According to PBEsol, L12 Fe3Ni in Pm-3m (remark: doubtful) has a cell volume V (4 atoms) of 43.39 Å³.
According to r²SCAN, Ba$_2$LaNbO$_6$ in C2/m has a unit-cell volume of 323.7 Å³ and a number of atoms in the cell of 20.